Computed values

| crystal | space group | system | method | remark | result |
|---|---|---|---|---|---|
| Ba3Nb2O8 (01-15) on BaMg2Bi2 (10-11), coincidence cell 2 | - | - | r2SCAN+rVV10 | - | work of separation (WoS) 0.765 J/m2; shortest interatomic distance across the interface 1.94 angstrom; interface dipole Δ -0.491 eV |
| Al2ZnTe3Se | P1, triclinic | p-type transport | r2SCAN with spin–orbit coupling | - | maximum power factor divided by relaxation time at 300 K with a Seebeck coefficient magnitude of at least 100 μV/K 8.0 ×10¹⁰ W/(m K² s) |
| Re2TlRbO8 | P-3m1, trigonal | - | r2SCAN+rVV10 | - | E above hull 76 meV atom⁻¹; cohesive energy 5.28 eV atom⁻¹; theoretical density 4.81 g cm⁻³; heat of formation with spin-orbit effects included -1.753 eV atom⁻¹ |
| SnPt7Ge2 | I4/mmm, tetragonal | - | r2SCAN | - | ratio of absorption cross-section to particle volume for a small sphere suspended in water at wavelengths of 400 to 700 nm 14 μm²/μm³; ratio of absorption cross-section to particle volume for a small sphere suspended in water at wavelengths of 700 to 1350 nm 4.3 μm²/μm³ |
| Ag (111)–Ru-ended RuSi (111) interface | - | - | r2SCAN+rVV10 | - | interfacial cleavage energy 2.50 J/m2; min(W_sep, 2γ_metal) 2.48 J/m2; equilibrium wetting angle θ_eq 0 deg; interface spacing 2.19 angstrom |
| Bi2CuO3(SO4) | C2/c | - | r2SCAN | - | VB1–VB2 splitting in the spin channel of the VBM 0.00 eV |
| MnTeSe | F-43m, cubic | - | r2SCAN | - | density of states at the Fermi energy including spin-orbit interaction 0.22 per eV per atom |
| RbAuI2Br6 | P-1 | - | r2SCAN+rVV10 | - | E above hull 55 meV atom⁻¹; cohesive energy 2.13 eV atom⁻¹; theoretical density 4.57 g cm⁻³; heat of formation with spin-orbit effects included -0.488 eV atom⁻¹ |
| PdLi2P2O7 | Imma, orthorhombic | at a temperature of 300 K | r2SCAN | - | κ_ph ∥ a 4.6 W/(m K); κ_lat (b axis) 7.0 W/(m K); κ_ph ∥ c 3.5 W/(m K) |
| Zr4RuTe4 | I4/m | - | r2SCAN | the magnetic order is undecided | magnetization M 0.0 μ_B/atom |
| Fe9Hf2La | R-3m, rhombohedral | - | r2SCAN | - | magnetic moment on the lanthanum atom -0.30 μ_B; magnetic moment on the hafnium atom -0.65 μ_B |
| MoNaSbO5 (120) surface | P21/c, monoclinic | top layer O, then O, Mo, Na, O, O and SbO, from the bulk band edges | r2SCAN | - | surface ionisation energy 7.3 eV |
| Ba2OTe (111) surface | P4/nmm, tetragonal | - | r2SCAN+rVV10 | perhaps lowered by a distortion | surface energy per unit area 0.4 J/m2 |
| ZnZrPN | R-3m, rhombohedral | - | r2SCAN | - | mean Bader atomic volume of zirconium 12.0 Å^3; mean Bader atomic volume of zinc 12.3 Å^3; mean Bader atomic volume of phosphorus 22.2 Å^3; mean Bader atomic volume of nitrogen 14.0 Å^3 |
| Cu3Y3Sb4 | I-43d, cubic | - | r2SCAN with spin–orbit coupling | The undoped crystal's own electrons and holes change the coefficient by 10 μV/K or more up to 10¹⁹ per cm³ at 600 K and up to 10²⁰ at 900 K, and the second set's often at heavier doping and lower temperature too. Those values, of which some even have their sign reversed, hang on the gap, and on giving electrons and holes the same relaxation time. r2SCAN usually makes a gap too narrow. HSE06 gives these bands a gap of 0.51 eV | number density of carriers of each sign without doping at 300 K 2.9e+16 cm⁻³; number density of carriers of each sign without doping at 600 K 2.4e+18 cm⁻³; number density of carriers of each sign without doping at 900 K 1.4e+19 cm⁻³ |
| BaCr(AsO4)2 | C2/m | - | r2SCAN+U | - | unsigned quadrupole coupling constant (QCC) of Cr 25.0 MHz; Cr NQR frequency ν_NQR (highest line) 14.3 MHz; electric field gradient (EFG) V_zz at arsenic nuclei -6.15 ×10²¹ V/m²; η_Q(As) 0.56; unsigned quadrupole coupling constant (QCC) of As 46.2 MHz; As NQR frequency ν_NQR (highest line) 24.3 MHz |
| AlW | P4/nmm, tetragonal | - | PBEsol | without LO-TO splitting | highest-frequency Γ mode without LO–TO splitting 368 1/cm |
| ZnPd3Ba4 | Pmm2, orthorhombic | - | r2SCAN | - | wavelength of the reflectance dip 420 nm; reflectivity at the dip 41 % |
| Cu3Ni | Cmmm, orthorhombic | - | r2SCAN | - | elastic stiffness C11 286 GPa; elastic stiffness C12 161 GPa; elastic stiffness C13 95.5 GPa; elastic stiffness C22 220 GPa; elastic stiffness C23 165 GPa; elastic stiffness C33 279 GPa |
| VLi2KCl6 | R-3, rhombohedral | - | r2SCAN+U+rVV10 | - | in-plane (ab) electron effective mass 9.4 m_e; effective electron mass in the c direction 25 m_e |
| GaSr4Sb4 | P42/nmc, tetragonal | - | r2SCAN+rVV10 | - | absorptive part ε_2 of the interband dielectric function averaged from 800 to 2500 nm 6.5 |
| Pd5GeP | P4/mmm, tetragonal | - | PBEsol+DMFT | - | largest local d moment surviving at long times in the paramagnet 0.022 μ_B; maximum equal-time d-shell moment 0.755 μ_B; mass enhancement factor 1.033 |
| YSc3O6 | P21/m | electrons | HSE06 with spin–orbit coupling | - | absolute Seebeck coefficient S(T = 900 K) at doping level N = 1e+18 cm⁻³ -629 μV K⁻¹; absolute Seebeck coefficient S(T = 900 K) at doping level N = 1e+19 cm⁻³ -431 μV K⁻¹; absolute Seebeck coefficient S(T = 900 K) at doping level N = 1e+20 cm⁻³ -237 μV K⁻¹; absolute Seebeck coefficient S(T = 900 K) at doping level N = 1e+21 cm⁻³ -66 μV K⁻¹ |
| Y5O10Te2Cl3 | C2/m, monoclinic | - | r2SCAN | - | hole effective mass along the b axis 0.76 m_e; effective hole mass m_h along the reciprocal axis a* 21 m_e |
| Sc8CoAl3 | P63mc | - | r2SCAN | - | magnetization M 0.0 μ_B/atom |
| Sn2GaCeCl8 | P-1, triclinic | - | r2SCAN+U shifted to the HSE06 gap | - | refractive index n for 589 nm light polarised nearly normal to the b–c plane 1.86; refractive index n for 589 nm light polarised nearly perpendicular to (010) 1.88; refractive index n for 589 nm light polarised at 7° to the c axis 1.91 |
| Al3Li4Ge3O12I | P-43n, cubic | at a temperature of 300 K | r2SCAN | - | median heat-carrier MFP 100 nm; median v_g of heat-carrying phonons 2.6 km s⁻¹; median lifetime of heat-carrying phonons 31 ps |
| RaNiH6 | R-3m | - | r2SCAN with spin–orbit coupling | - | energy separation between the VBM and the split-off band 0.15 eV; valence-band spin splitting 0.00 meV; linear spin-splitting coefficient for holes 0.00 eV Å; spin-orbit-induced spin splitting in the conduction band 0.00 meV; CB spin-splitting coefficient α 0.00 eV Å |
| SnScLa2 | P4/mmm, tetragonal | - | r2SCAN | - | ħω_p (intraband, unscreened) 2.89 eV; minimum Drude plasma frequency over polarization directions 2.32 eV; first (lowest) plasmon energy 12.31 eV; plasmonic quality factor −ε_1/ε_2 at 633 nm 0.21; percentage of solar radiation absorbed by an opaque slab 42 %; light transmittance τ_v of a 10 nm layer 28 % |
| PdIr3Sr2Ge4 | P-4m2, tetragonal | - | r2SCAN | - | bulk modulus B_0 126 GPa |
| antiperovskite Mn4N | Pm-3m, cubic | - | r2SCAN | - | shear modulus μ 91.6 GPa; Young's modulus of elasticity 225 GPa |
| UCdPbO6 | Cmmm, orthorhombic | - | r2SCAN | - | bulk modulus B_0 132 GPa |